compound  space group  method  remark  result
C6Cl6  P21/c  r2SCAN+D3(BJ)-ATM  -  unit-cell volume 451.5 Å³; number of formula units Z 2
antifluorite Mg₂Si  -  PET-MAD-S 1.6 (machine-learned potential)  -  unit-cell volume 253.6 Å³; number of formula units Z 4
FeAsP  #10  SevenNet-l3i5 (machine-learned potential)  -  unit-cell volume 83.82 Å³; number of formula units Z 2
K₂BiAsSnS₆  #143  DFT-LDA  -  unit-cell volume (Z = 1) 277.4 Å³; volume per atom 25.22 Å³
BaIr₂Si₂  #139  GGA-PBEsol  -  unit-cell volume (Z = 2) 195.6 Å³; volume per atom 19.56 Å³
TiSnS₄  #74  GGA-PBEsol  -  unit-cell volume (24 atoms) 508.5 Å³
KInCr2O8  R-3  r2SCAN meta-GGA  -  unit-cell volume (hexagonal axes) 515.5 Å³; number of atoms in the cell 36
NaMg₂AlS₄  #121  HSE06 hybrid DFT  -  unit-cell volume (16 atoms) 363.0 Å³
Mn₅Co  #189  MS-B86bl  -  unit-cell volume 61.39 Å³; number of atoms in the cell 6
CaBiO₂Cl  #107  r2SCAN meta-GGA  -  unit-cell volume (Z = 2) 186.8 Å³; volume per atom 18.68 Å³
Mn2Pd8S  Immm  r2SCAN meta-GGA  -  unit-cell volume (Z = 2) 333.7 Å³; volume per atom 15.17 Å³
Hf₂Ta₂C₃  #12  MACE-MPA-0 (machine-learned potential)  -  unit-cell volume 186.1 Å³; number of formula units Z 2; volume per atom 13.30 Å³
OF₂  #62  HSE06+D3  -  unit-cell volume 206.5 Å³; number of atoms in the cell 12
NdRuSi  #129  r2SCAN meta-GGA  -  unit-cell volume 123.7 Å³; number of formula units Z 2
LaSb2O4I  P4/mmm  AM05  -  unit-cell volume (8 atoms) 147.3 Å³
AgMnF₃  #74  r2SCAN+U  -  unit-cell volume 270.6 Å³; number of atoms in the cell 20
HfTiCu4In2  P4/mmm  HSEsol  -  unit-cell volume 121.3 Å³; number of formula units Z 1
AgAlS₂  #33  r2SCAN+rVV10  -  unit-cell volume (16 atoms) 336.6 Å³
Na₄Sc₃RuO₈  #166  r2SCAN meta-GGA  -  unit-cell volume (hexagonal axes, Z = 3) 545.8 Å³
NiCu₃  #221  GGA-PBEsol  -  unit-cell volume (4 atoms) 43.98 Å³; volume per atom 11.00 Å³
MgZnSe₂  #115  optB88-vdW  -  unit-cell volume 101.9 Å³; number of atoms in the cell 4; volume per atom 25.47 Å³
La₂Ni₅B₄  #12  GGA-PBE  -  unit-cell volume (Z = 2) 282.5 Å³
Ce₃ZrO₈  #12  GGA-PBEsol  -  unit-cell volume 300.6 Å³; number of atoms in the cell 24
Ra₂Pb(BO₃)₂  #12  r2SCAN meta-GGA  -  unit-cell volume 345.2 Å³; number of formula units Z 2
B₇Se₃  #12  r2SCAN+rVV10  -  unit-cell volume (Z = 4) 563.6 Å³
MgSb₂O₆  #113  r2SCAN meta-GGA  -  unit-cell volume (Z = 2) 207.2 Å³
Fe₂CoPd₂Ni₃  #12  EAM (force field)  -  unit-cell volume (16 atoms) 197.3 Å³; volume per atom 12.33 Å³
GeC  P-3  r2SCAN+rVV10  -  unit-cell volume (72 atoms) 1199 Å³; volume per atom 16.65 Å³
Al₃Ga₂P₃As₂  #8  PET-OMat-S (machine-learned potential)  -  unit-cell volume (20 atoms) 438.3 Å³
LiZn₂GaS₄  #121  r2SCAN+rVV10  -  unit-cell volume (Z = 2) 310.9 Å³; volume per atom 19.43 Å³
Lu₄CO₂Se₂  #166  rev-vdW-DF2  -  unit-cell volume (hexagonal axes) 467.1 Å³; number of formula units Z 3; volume per atom 17.30 Å³
MnI₂  #164  DFT-LDA  not the ground state  unit-cell volume (3 atoms) 93.27 Å³